Calculated properties

Task: estimate the r2SCAN meta-GGA result for Gd10S19 [P42/n].
Answer: magnetic moment 0.00 μB per formula unit

Q: What does mBJ give for MnCuO2 [P-1]?
A: The magnetic moment is 0.00 μB per formula unit.